| Crystal | Symmetry | Method | Result |
|---|---|---|---|
| RbIn2NpCl6 | R3 | r2SCAN+U | J_s 0.13 T |
| C15H13ClO5 | P-1 | r2SCAN+rVV10 | formation energy relative to the convex hull 255 meV atom⁻¹; cohesive energy per atom 5.04 eV per atom; ρ 1.56 g/cc |